Simulation summary

Q: What does r2SCAN give for Sc₂PtSi (Amm2)?
A: The formation energy is -1.1 eV per atom.